Computed values

When BaAg4PbS4 [P-3m1] is calculated with HSE06 hybrid DFT, the unit cell volume (Z = 1) is 233.0 Å³. When rock-salt barium selenide [Fm3̄m] is calculated with r2SCAN meta-GGA, the volume of the conventional unit cell (8 atoms) is 293.8 Å³ and the volume per atom is 36.72 Å³. We ran r2SCAN meta-GGA on K₅WO₆ [C2/m] and found that its unit cell volume is 407.0 Å³ and its number of atoms in the cell is 24. We ran r2SCAN meta-GGA on Zr₂CS (zirconium carbosulfide) [R3m] and found that its volume of the unit cell (hexagonal axes) is 185.9 Å³, its number of atoms in the cell is 12 and its volume per atom is 15.49 Å³. When AuF₄ [P2₁/c] is calculated with r²SCAN+rVV10, the unit cell volume is 130.6 Å³ and the number of formula units Z is 2. We ran r²SCAN+rVV10 on WNi₄ [I4/m] and found that its cell volume V is 112.5 Å³ and its number of atoms in the cell is 10. We ran r2SCAN meta-GGA on CaCu₂ [C2/m] and found that its cell volume V is 230.5 Å³ and its number of atoms in the cell is 12. We ran PET-OMat-S+D3(BJ) (machine-learned potential) on Cs2PbSnI6 [P4/m] and found that its unit-cell volume (Z = 1) is 471.9 Å³.